Simulation summary

At the DFT-r2SCAN level, HfMoSn4 [F222] shows a crystal density of 9.19 g/cc, an E_compound − E_competing phases of 80 meV per atom, an E_coh of 4.22 eV atom⁻¹ and a density of states at the Fermi level of 0.59 per eV per atom. At the r²SCAN+U level, Li5Mn3F12 [P1] shows a crystal density of 3.36 g/cc and an E_compound − E_competing phases of 24 meV per atom. According to DFT-r2SCAN, CaPdSb [Pnma] has a crystal density of 6.56 g/cc, an E_compound − E_competing phases of -54 meV per atom, an E_coh of 3.92 eV atom⁻¹ and a density of states at the Fermi level of 0.46 per eV per atom. At the r²SCAN+rVV10 level, Cs2PbBi2Te5 [R3m] shows a crystal density of 6.47 g/cc, an E_compound − E_competing phases of 1 meV per atom and an E_coh of 2.92 eV atom⁻¹. At the DFT-PBE level, B2 TiCo [Pm-3m] shows a crystal density of 6.67 g/cc, an E_compound − E_competing phases of -62 meV per atom, an E_coh of 5.55 eV atom⁻¹ and a density of states at the Fermi level of 0.82 per eV per atom. At the r²SCAN+rVV10 level, Fr2ZrAs2 [Ibam] shows a crystal density of 5.58 g/cc and an E_compound − E_competing phases of -25 meV per atom. According to DFT-PBE, Ti2Ir [I4/mmm] has a crystal density of 10.32 g/cc, an E_coh of 6.68 eV atom⁻¹ and a density of states at the Fermi level of 0.42 per eV per atom. According to DFT-r2SCAN, BeAlB [F-43m] has a crystal density of 2.56 g/cc, an E_coh of 4.61 eV atom⁻¹ and a density of states at the Fermi level of 0.01 per eV per atom. At the r²SCAN+rVV10 level, PbSbO2Br [Cmcm] shows a crystal density of 7.45 g/cc, an E_compound − E_competing phases of -64 meV per atom and an E_coh of 4.01 eV atom⁻¹. At the DFT-r2SCAN level, KInS2 [R-3m] shows a crystal density of 3.77 g/cc, an E_compound − E_competing phases of 34 meV per atom and an E_coh of 3.42 eV atom⁻¹. According to DFT-r2SCAN, TcC4N3 [R-3c] has a crystal density of 3.79 g/cc, an E_compound − E_competing phases of 829 meV per atom and an E_coh of 5.60 eV atom⁻¹. At the DFT-r2SCAN level, Mn5CoGa2 [P-4m2] shows a crystal density of 7.20 g/cc, an E_coh of 3.50 eV atom⁻¹ and a density of states at the Fermi level of 0.48 per eV per atom. According to DFT-r2SCAN, Mg2VO3 [C2/m] has a crystal density of 4.28 g/cc and an E_coh of 5.48 eV atom⁻¹. At the DFT-r2SCAN level, Cs3CuNiO5 [C2/m] shows a crystal density of 4.25 g/cc, an E_compound − E_competing phases of 47 meV per atom and an E_coh of 3.65 eV atom⁻¹. At the r²SCAN+rVV10 level, RbLaHf2O6 [Cmmm] (NSP calculation) shows a crystal density of 8.06 g/cc and an E_coh of 7.11 eV atom⁻¹. According to rev-vdW-DF2, LiB3N3I [P3] has a crystal density of 2.91 g/cc. At the DFT-r2SCAN level, Mn2Ni4Al2H [P4mm] shows a crystal density of 6.77 g/cc, an E_coh of 4.21 eV atom⁻¹ and a density of states at the Fermi level of 0.244 per eV per atom. According to r²SCAN+rVV10, NaInBr2 [P4/mmm] has a crystal density of 3.92 g/cc, an E_compound − E_competing phases of 90 meV per atom and an E_coh of 2.87 eV atom⁻¹. At the r²SCAN+rVV10 level, CrB-type calcium monosilicide shows a crystal density of 2.41 g/cc, an E_compound − E_competing phases of -64 meV per atom, an E_coh of 4.14 eV atom⁻¹ and a density of states at the Fermi level of 0.38 per eV per atom. Experimentally, it has a density of 2.32 g/cm³ (orthorhombic). At the r²SCAN+rVV10 level, NiAs-type magnesium polonide shows a crystal density of 6.80 g/cc and an E_coh of 2.85 eV atom⁻¹. In the lab, it shows a density of 6.7 g/cm³ (NiAs type, calculated from lattice parameters). According to r²SCAN+rVV10, Sr2TaO4 [I4/mmm] has a crystal density of 6.91 g/cc, an E_compound − E_competing phases of 82 meV per atom, an E_coh of 6.50 eV atom⁻¹ and a density of states at the Fermi level of 0.27 per eV per atom. At the DFT-PBE level, nickel(II) sulfide [P42/m] shows a crystal density of 5.13 g/cc, an E_coh of 4.24 eV atom⁻¹ and a density of states at the Fermi level of 0.15 per eV per atom. As measured, NiS (millerite, R3m) has a density of 5.3 g/cm³ and a cohesive energy of 4.12 eV per atom. At the r²SCAN+rVV10 level, rubidium niobate [P4mm] shows a crystal density of 5.54 g/cc and an E_coh of 5.99 eV atom⁻¹. According to DFT-r2SCAN, BiAuS2 [R-3m] has a crystal density of 6.82 g/cc, an E_compound − E_competing phases of 56 meV per atom and an E_coh of 3.16 eV atom⁻¹. At the DFT-r2SCAN level, LaAcNi2O6 [R32] shows a crystal density of 8.32 g/cc, an E_compound − E_competing phases of 7 meV per atom, an E_coh of 5.86 eV atom⁻¹ and a density of states at the Fermi level of 0.12 per eV per atom. At the DFT-PBE level, Na2SnS3 [C2/m] shows a crystal density of 3.29 g/cc, an E_compound − E_competing phases of -25 meV per atom and an E_coh of 3.28 eV atom⁻¹. In the lab, Na2SnS3 (α (low-temperature), monoclinic, C2/c) shows a density of 3.43 g/cm³ (calculated from X-ray cell). At the r²SCAN+rVV10 level, FeVO2(OH)2 [P21] shows a crystal density of 3.97 g/cc and an E_coh of 5.00 eV atom⁻¹. At the r²SCAN+U level, NaGdTi2O6 [Pmn21] shows a crystal density of 5.55 g/cc and an E_compound − E_competing phases of -4 meV per atom. At the DFT-r2SCAN level, TbNi2Si2 [I4/mmm] shows a crystal density of 7.45 g/cc and a density of states at the Fermi level of 0.60 per eV per atom. According to r²SCAN+rVV10, HgMoTe [P63/mmc] (NSP calculation) has a crystal density of 8.82 g/cc, an E_coh of 3.20 eV atom⁻¹ and a density of states at the Fermi level of 0.43 per eV per atom. At the DFT-r2SCAN level, Y4MgNi4H [Imm2] (NSP calculation) shows a crystal density of 5.46 g/cc, an E_coh of 4.28 eV atom⁻¹ and a density of states at the Fermi level of 0.637 per eV per atom. At the DFT-r2SCAN level, Eu2Pd5Cu [P4/mmm] shows a crystal density of 10.61 g/cc, an E_compound − E_competing phases of 94 meV per atom, an E_coh of 4.10 eV atom⁻¹ and a density of states at the Fermi level of 1.28 per eV per atom.